[r2SCAN] NbGaSr2O6 (I4/m, no. 87): net magnetic moment = 0.00 μB/atom
[PBE0@PBE] ZrHfS4 (I41/a, no. 88): calculated smallest direct gap = 3.007 eV
[r2SCAN] Fe2CaSi4O12 (C2, no. 5) (remark: not the ground state): largest spin moment on one atom = 3.986 μB
[PBEsol] SnGeCSiO8 (Imm2, no. 44): static dielectric constant = 9.5